DFT results

We ran r2SCAN on Ca2Pd2Al3 (C2/m) and found that its E_form is -0.72 eV/atom. We ran r²SCAN+U on Ba2NiIr3O12 (C2/m) and found that its net magnetic moment μ is 0.03 Bohr magnetons per atom. We ran r²SCAN+rVV10 on Eu2W3O12 (C2/c) and found that its net magnetic moment μ is 0.71 Bohr magnetons per atom. When Tl4VCl7 (C2/m) is calculated with r²SCAN+U+rVV10, the hole effective mass along a direction 33° from [101] is 1.1 m_0, the hole eff. mass (b direction) is 2.0 m_0 and the hole effective mass along a direction 19° from [10−1] is 2.2 m_0. We ran HSE06 on ZnSiAs2(100)/Si3Ge(110) [diamond structure (100)], fit 2 (remark: not checked against measurements) and found that its VBM of ZnSiAs2 relative to Si3Ge is 0.05 eV and its CBM of ZnSiAs2 relative to Si3Ge is 0.91 eV. When a SiO2(100) [P41212]/GaP(110) junction is calculated with r²SCAN+rVV10, the shortest interfacial contact distance is 1.66 Å. When Hf3Zn2Ga2 (Immm) is calculated with r2SCAN, the ρλ along the worst axis is 28.0 ×10⁻¹⁶ Ω m². We ran r2SCAN on CdLaZnIn2 (I-4m2) and found that its ρ is 7.333 g cm⁻³, its mean nearest-neighbour distance is 2.919 Å, its unit-cell edge length a is 4.567 Å, its cell parameter along the c axis is 11.87 Å and its Cd-site bond length averaged over the 4 nearest neighbours is 2.780 Å. When La4Ir2S (C2/m) is calculated with r2SCAN, the ρλ along the worst axis is 88.3 ×10⁻¹⁶ Ω m². We ran N12 on MgCu2GeTe2Se2 (Fmm2) and found that its alloy formation enthalpy from the I-42m parent compounds MgCu2GeSe4 and MgCu2GeTe4 is 17.71 meV atom⁻¹. When Ag3InBi2 (Cmcm) is calculated with r²SCAN+rVV10, the volume per atom is 24.3 Å³ per atom. When SrCu5 (F-43m) (lattice fixed to that of SrAu5) is calculated with HSE06, the calculated energy gap is 0.00 eV. We ran r2SCAN on Ni2RhIr (Cm) and found that its calculated energy gap is 0.00 eV. When Ca3Ga2N4 (C2/c) (at 600 K) is calculated with r2SCAN, the 3rd-order/2nd-order force ratio in percent for thermal displacements with classical statistics is 22, the % of heat-carrying phonon scattering from 4ph processes is 18 and the coherence contribution to lattice thermal conductivity in percent is 29. When YScFe10 (Pmmm) is calculated with r2SCAN, the mean atoms-in-molecules (AIM) basin volume for Y is 14.9 Å³, the mean atoms-in-molecules (AIM) basin volume for Sc is 11.5 Å³ and the mean atoms-in-molecules (AIM) basin volume for Fe is 14.7 Å³. We ran r²SCAN+rVV10 on RbCaNbS4 (P21/m) and found that its electron band mass is 1.40 m_0. When RbHg2GaF8 (P-1) is calculated with r²SCAN shifted to the HSE06 gap, the optical absorption edge at 1 μm⁻¹ (direct transitions only) is 4.33 eV, the calculated E_onset − Eg is 0.28 eV, the optical absorption edge at 10 μm⁻¹ (direct transitions only) is 5.85 eV, the α_dir(589 nm) is 0.00 per μm and the photovoltaic efficiency limit of a 0.5 μm film from direct optical transitions is 0.0 %. We ran r2SCAN on Sc4PtGaO (Cmcm) and found that its mean atoms-in-molecules (AIM) charge on Sc is 1.57 e, its mean atoms-in-molecules (AIM) charge on Pt is -2.64 e, its mean atoms-in-molecules (AIM) charge on Ga is -2.13 e and its mean atoms-in-molecules (AIM) charge on O is -1.51 e. When Sr2Mg4Au3Zn (P-4m2) is calculated with r2SCAN, the color coordinate L* is 90, the CIELAB red-green coordinate a* is -1, the yellowness (b*) is 1 and the chroma C* is 1. When Mg5Ta3N8 (R-3m) is calculated with r2SCAN, the mean atoms-in-molecules (AIM) charge on Mg is 1.72 e, the mean atoms-in-molecules (AIM) charge on Ta is 2.48 e and the mean atoms-in-molecules (AIM) charge on N is -2.01 e. When a LiCl(100)/CuGaS2(101) junction, fit 2 is calculated with r²SCAN+rVV10, the work of separation is 0.206 J/m², the shortest interfacial contact distance is 2.44 Å and the interface dipole Δ is -0.847 eV. We ran r2SCAN on Tb5Rh2Te2 (Cmce) (spin polarization neglected) and found that its E_form is -1.15 eV/atom. We ran r2SCAN on FeZn2 (I41/amd) and found that its G-modulus is 42.4 GPa, its Young's modulus E is 114 GPa, its Poisson coefficient is 0.35, its ρ is 7.96 g cm⁻³, its bulk modulus is 124 GPa and its Ranganathan–Ostoja-Starzewski anisotropy index is 5.1. When ZrGa2Al (P4/mmm) is calculated with r2SCAN, the real part of the dielectric function at 633 nm is -4.4 and the Im(ε) at 633 nm is 15.